Computed values

cubic InAs (F-43m, no. 216) was studied in HSE06+D3, where its energy of formation equals -0.29 eV/atom. In experiments on it, the formation enthalpy is -58.6 kJ/mol (298 K). Within HSEsol, W10O29 (P2/m, no. 10) is found to have an energy of formation of -2.17 eV/atom. Measurements on W10O29 (P2/m) find a formation enthalpy of -16200 kJ/mol for W20O58, or -2.15 eV/atom (monoclinic). Mn2BeSi3 (P4/mmm, no. 123) was studied in r2SCAN meta-GGA, where its energy of formation equals -0.23 eV/atom. Pd2AuCd8 (Immm, no. 71) was studied in r2SCAN meta-GGA, where its energy of formation equals -0.24 eV/atom. Within DFT-LDA, C8H6F4 (P-1, no. 2) (remark: doubtful: it includes the strain energy of another functional's geometry) is found to have an energy of formation of -0.57 eV/atom. Ni8PtAs2 (Cm, no. 8) was studied in r2SCAN meta-GGA, where its energy of formation equals -0.07 eV/atom. Li5H4F (R-3m, no. 166) was studied in r2SCAN+D3(BJ), where its energy of formation equals -1.05 eV/atom. filled skutterudite YFe4P12 was studied in r2SCAN meta-GGA, where its energy of formation equals -0.54 eV/atom. Within r2SCAN meta-GGA, SrRh3Ge2 (P6/mmm, no. 191) is found to have an energy of formation of -0.76 eV/atom. ordered inverse spinel Zn2SnO4 (P4_122, no. 91) was studied in r2SCAN meta-GGA, where its energy of formation equals -1.73 eV/atom. Ir3PdAl4 (P4/mmm) was studied in r2SCAN meta-GGA, where its energy of formation equals -0.97 eV/atom. MgPb4S5 (R3m) was studied in PET-OMAD-S (machine-learned potential), where its energy of formation equals -0.53 eV/atom. Within r2SCAN meta-GGA, La2Pd4AgAs3 (P-4m2, no. 115) is found to have an energy of formation of -0.90 eV/atom. Within mBEEF, HfSn2PtSe8 (P3m1) (remark: doubtful: it includes the strain energy of another functional's geometry) is found to have an energy of formation of -0.59 eV/atom. Fe5Ni (P-3m1, no. 164) was studied in r2SCAN meta-GGA, where its energy of formation equals -0.05 eV/atom. Ca3ZrGe3TeO14 (R-3m, no. 166) was studied in r2SCAN meta-GGA, where its energy of formation equals -2.48 eV/atom.